Task: estimate the DFT-r2SCAN result for LiFe$_{3}$O$_{6}$ (R3).
Answer: unit cell volume (hexagonal axes) 282.3 Å³ and number of atoms in the cell 30

Task: estimate the MACE-MPA-0 (machine-learned potential) result for PbSrHfTiO$_{6}$ (F$\bar{4}$3m).
Answer: unit-cell volume 533.0 Å³, number of atoms in the cell 40 and volume per atom 13.33 Å³

Q: What does DFT-r2SCAN give for Nd$_{2}$Ni$_{5}$Rh$_{5}$ (Pmmm)?
A: The cell volume V (12 atoms) is 184.1 Å³.

Q: What does DFT-r2SCAN give for Ni4Pd5 (I4/mmm)?
A: The cell volume V is 237.2 Å³ and the number of formula units Z is 2.

Q: What does DFT-r2SCAN give for B$_{2}$Si$_{3}$GeP$_{2}$ (C2)?
A: The cell volume V (16 atoms) is 249.3 Å³.

Task: estimate the WC result for MgCd3Te4 (P3m1).
Answer: volume of the unit cell 274.6 Å³ and number of atoms in the cell 8

Q: What does r2SCAN+rVV10 give for Zr$_{2}$CO$_{2}$ (R$\bar{3}$m)?
A: The conventional cell volume (hexagonal axes) is 204.1 Å³, the number of formula units Z is 3 and the volume per atom is 13.61 Å³.

Task: estimate the DFT-r2SCAN result for Y3NiAlTe7 (P63).
Answer: cell volume 704.9 Å³ and number of atoms in the cell 24